DFT results

Q: What does HSE06 give for ordered Cs0.5Rb0.5Li2As0.5P0.5 in Pmm2, orthorhombic?
A: The average distance from P to its 6 nearest neighbors is 2.544 Å.